1. Pt3Ni2Cd in P4/mmm: GGA-PBEsol cell volume V 84.32 Å³, number of formula units Z 1
2. GeSi3O8 in P-4, no. 81: GGA-PBEsol cell volume V (12 atoms) 182.2 Å³